First-principles data

crystal & space group & functional & result \\
\hline
Zn₂CoWO₆ & R3 & r²SCAN+U shifted to the HSE06 gap & refractive index for 589 nm light polarised normal to the c axis 2.36; RI at 589 nm (along c) 2.31 \\
GdTeAt & Pmmn & r²SCAN+rVV10 shifted to the HSE06 gap & refractive index at 589 nm for light polarized along a 2.95; b-axis refractive index at 589 nm 3.14; RI at 589 nm (along c) 2.74 \\